Computed values

r2SCAN+D4 run on calcium zinc oxide Ca2ZnO3 in P-3m1 finished: frequency of the lowest Γ-point optical mode (negative values denote imaginary frequencies) = 87.91 cm⁻¹, average high-frequency dielectric constant = 3.924, zero-frequency electronic refractive index (directional average) = 1.981, birefringence Δn (n_e − n_o) = -0.040
r²SCAN run on HfZr2Rh6Ga3 intermetallic in Immm finished: frequency of the lowest Γ-point optical mode (negative values denote imaginary frequencies) = 100.0 cm⁻¹
r²SCAN run on BaCu2GeS4 in P3_121, biaxially strained by +0.8% in the (0001) plane finished: frequency of the lowest Γ-point optical mode (negative values denote imaginary frequencies) = 48.01 cm⁻¹, average high-frequency dielectric constant = 7.037, zero-frequency electronic refractive index (directional average) = 2.653
r²SCAN run on Hg2Cd4SeTe5 in P3m1 finished: frequency of the lowest Γ-point optical mode (negative values denote imaginary frequencies) = 15.57 cm⁻¹
vdW-DF2 run on L12 TiIr3 in Pm-3m finished: frequency of the lowest Γ-point optical mode (negative values denote imaginary frequencies) = 112.7 cm⁻¹
MACE-MPA-0 (machine-learned potential) run on YLaRu2Sn2 intermetallic in P4mm finished: frequency of the lowest Γ-point optical mode (negative values denote imaginary frequencies) = 74.90 cm⁻¹
vdW-DF3-opt2 run on Cd2SiO4 in I4/mmm, on the lattice of Sr2SiO4 finished: frequency of the lowest Γ-point optical mode (negative values denote imaginary frequencies) = -54.43 cm⁻¹
HSE run on InGa2AlAs4 in Amm2, -3% uniaxial strain along [100], other dimensions held finished: frequency of the lowest Γ-point optical mode (negative values denote imaginary frequencies) = 48.03 cm⁻¹
GGA-PBEsol run on magnesium cadmium zinc telluride Mg2CdZnTe4 in I-42m finished: frequency of the lowest Γ-point optical mode (negative values denote imaginary frequencies) = 44.39 cm⁻¹, average high-frequency dielectric constant = 7.088, mean phonon thermal conductivity κ_ph at a temperature of 300 K = 5.428 W m-1 K-1, in-plane (⊥ c) lattice thermal conductivity at room temperature = 5.638 W m-1 K-1, mean phonon thermal conductivity κ_ph at room temperature, excluding phonon-isotope scattering = 5.539 W m-1 K-1, zero-frequency electronic refractive index (directional average) = 2.662
r2SCAN+D3(BJ) run on N2SeS2O2 in C2/c, under an applied pressure of 1.5 GPa finished: frequency of the lowest Γ-point optical mode (negative values denote imaginary frequencies) = 30.96 cm⁻¹
r2SCAN+D3(BJ) run on VS2 in R-3m, +0.8% biaxial strain in the (0001) plane finished: frequency of the lowest Γ-point optical mode (negative values denote imaginary frequencies) = 177.6 cm⁻¹
GGA-PBEsol run on zinc-blende MgSe in F-43m, biaxially strained by +1.2% in the (001) plane finished: frequency of the lowest Γ-point optical mode (negative values denote imaginary frequencies) = 264.8 cm⁻¹, mean phonon thermal conductivity κ_ph at a temperature of 300 K = 18.70 W m-1 K-1, in-plane (⊥ c) lattice thermal conductivity at room temperature = 18.70 W m-1 K-1, κ_L along the c axis at room temperature = 18.68 W m-1 K-1, mean phonon thermal conductivity κ_ph at room temperature, excluding phonon-isotope scattering = 20.04 W m-1 K-1
GGA-PBEsol run on Cs2K2OI2 in I4/mmm finished: frequency of the lowest Γ-point optical mode (negative values denote imaginary frequencies) = 32.11 cm⁻¹, average high-frequency dielectric constant = 3.163, zero-frequency electronic refractive index (directional average) = 1.778
r²SCAN run on barium calcium zinc antimonide BaCaZnSb2 in Cmc2_1 finished: frequency of the lowest Γ-point optical mode (negative values denote imaginary frequencies) = 50.50 cm⁻¹
SevenNet-l3i5 (machine-learned potential) run on lanthanum gallium antimonide LaGa2Sb in P4/mmm finished: frequency of the lowest Γ-point optical mode (negative values denote imaginary frequencies) = -53.14 cm⁻¹
PET-OMAD-S (machine-learned potential) run on Ga3AlPSb3 in R3m finished: frequency of the lowest Γ-point optical mode (negative values denote imaginary frequencies) = 36.52 cm⁻¹
GGA-PBEsol run on Cu2GeS3 in Imm2, uniaxial [010] strain of -2.25% finished: frequency of the lowest Γ-point optical mode (negative values denote imaginary frequencies) = 67.79 cm⁻¹
GGA-PBEsol run on niobium zinc carbide Nb2ZnC in P6_3/mmc, biaxially strained by +2% in the (10-10) plane finished: frequency of the lowest Γ-point optical mode (negative values denote imaginary frequencies) = 63.82 cm⁻¹
GGA-PBEsol run on IrCuSn4 intermetallic in P4/mmm finished: frequency of the lowest Γ-point optical mode (negative values denote imaginary frequencies) = 71.83 cm⁻¹, ρ_ab (phonon-limited, 300 K) = 19.19 μΩ cm, phonon-limited electrical resistivity ρ_c at room temperature = 13.82 μΩ cm, dimensionless electron–phonon coupling λ_el-ph = 0.371, conduction-electron mean free path at room temperature = 10.12 nm
GGA-PBEsol run on gallium carbide Ga4C3 in R-3m, at the lattice parameters of Al4C3 finished: frequency of the lowest Γ-point optical mode (negative values denote imaginary frequencies) = 91.24 cm⁻¹
PET-OMat-S (machine-learned potential) run on CuCoP in P4/nmm finished: frequency of the lowest Γ-point optical mode (negative values denote imaginary frequencies) = 70.26 cm⁻¹
r²SCAN run on GeSn9 in R3m, biaxially strained by +1.5% in the (0001) plane finished: frequency of the lowest Γ-point optical mode (negative values denote imaginary frequencies) = 27.79 cm⁻¹
DFT-LDA run on Mg2C3 in C2/m, +1.5% biaxial strain in the (100) plane finished: frequency of the lowest Γ-point optical mode (negative values denote imaginary frequencies) = 221.9 cm⁻¹
r2SCAN+D3(BJ) run on Pt3TeS2Se3 in P3m1 finished: frequency of the lowest Γ-point optical mode (negative values denote imaginary frequencies) = 23.47 cm⁻¹
MACE-MPA-0 (machine-learned potential) run on Mo2Co3Ag intermetallic in P-6m2 finished: frequency of the lowest Γ-point optical mode (negative values denote imaginary frequencies) = 48.79 cm⁻¹
SevenNet-l3i5 (machine-learned potential) run on In4Co intermetallic in I4/m, at the lattice parameters of Mg4Co finished: frequency of the lowest Γ-point optical mode (negative values denote imaginary frequencies) = 56.06 cm⁻¹
GGA-PBEsol run on Hf2TaCu in P4/mmm finished: frequency of the lowest Γ-point optical mode (negative values denote imaginary frequencies) = 85.80 cm⁻¹
BEEF-vdW run on CuAgIn2Se2Te2 in P1 finished: frequency of the lowest Γ-point optical mode (negative values denote imaginary frequencies) = 34.44 cm⁻¹
r²SCAN run on cesium rubidium scandium oxide CsRbSc2O4 in P-6m2 finished: frequency of the lowest Γ-point optical mode (negative values denote imaginary frequencies) = 56.13 cm⁻¹, average high-frequency dielectric constant = 3.997, zero-frequency electronic refractive index (directional average) = 1.999, birefringence Δn (n_e − n_o) = -0.111
GFN1-xTB (tight binding) run on indium gallium phosphide InGa3P4 in P3m1 finished: frequency of the lowest Γ-point optical mode (negative values denote imaginary frequencies) = 47.25 cm⁻¹
r²SCAN run on GaAl3B2P6 in P3m1 finished: frequency of the lowest Γ-point optical mode (negative values denote imaginary frequencies) = 65.87 cm⁻¹, mean phonon thermal conductivity κ_ph at a temperature of 300 K = 22.85 W m-1 K-1, in-plane (⊥ c) lattice thermal conductivity at room temperature = 26.61 W m-1 K-1, mean phonon thermal conductivity κ_ph at room temperature, excluding phonon-isotope scattering = 23.16 W m-1 K-1
MACE-MPA-0 (machine-learned potential) run on MnFeAl2 in P4/mmm, +2% biaxial strain in the (100) plane finished: frequency of the lowest Γ-point optical mode (negative values denote imaginary frequencies) = 174.1 cm⁻¹